Calculated properties

the (101) tetragonal Fe3Co surface (I4/mmm) (a half-occupied layer of Fe termination above Fe, Fe, Fe and Co) was studied in DFT (r2SCAN), where its work function equals 4.06 eV.
the (001) tetragonal TiFePt2 surface (I4/mmm) (TiFe termination above 2 Pt) was studied in DFT (r2SCAN), where its work function equals 4.26 eV.
Within hybrid DFT (HSE06), the (10-10) surface of Zr2Ge (P-62m) (12.8 Å film) is found to have a work function of 3.60 eV.
Within DFT (r2SCAN), the (010) surface of YSc4O (Cmcm) (ending in Y over Sc) is found to have a work function of 3.07 eV.
the (110) cubic Zr3TiO surface (Pm-3m) (2 Zr termination above ZrTiO) was studied in DFT (r2SCAN), where its work function equals 3.18 eV.
the (100) tetragonal Sc2MgSi2 surface (P4/mbm) (Mg termination above Si) was studied in DFT (r2SCAN), where its work function equals 3.95 eV.
the (001) monoclinic Ni3PtSi4 surface (P2_1/m) (nonmagnetic calculation) was studied in DFT (r2SCAN), where its work function equals 4.72 eV.
Within DFT-PBEsol, the (101) tetragonal Zr4GeSi surface (P4/mcc) (t_film = 4.1 Å) is found to have a work function of 3.61 eV.
The (100) surface of InAu3Sn (Pmmn) (5.5 Å film) was studied in DFT (r2SCAN), where its work function equals 4.50 eV.
the (110) tetragonal ScNi2Zn surface (P4/mmm) (t_film = 4.4 Å) was studied in hybrid DFT (HSE06), where its work function equals 3.89 eV.
Within DFT (r2SCAN), the (100) cubic TmTl surface (Pm-3m) (a half-occupied layer of Tm termination above Tl) is found to have a work function of 2.93 eV.
Within DFT (r2SCAN), the (110) surface of Ba11In6O3 (I4/mcm) (ending in Ba over Ba6O4) is found to have a work function of 2.31 eV.
Within DFT (r2SCAN), the (100) surface of CaCu2Sn2 (C2/m) (ending in half a plane of Ca over Sn) is found to have a work function of 2.53 eV.
Within DFT (r2SCAN), the (001) orthorhombic La4Au3Ge surface (Pmm2) (La termination above Au) is found to have a work function of 2.74 eV.
the (10-10) hexagonal ZrCoSn surface (P-62m) (ZrCoSn termination above Sn) was studied in DFT (r2SCAN), where its work function equals 4.13 eV.
the (010) α-RhBi2 surface (t_film = 13.6 Å) was studied in HSEsol+SOC (remark: doubtful: this k-mesh is coarse for a metal), where its work function equals 4.29 eV.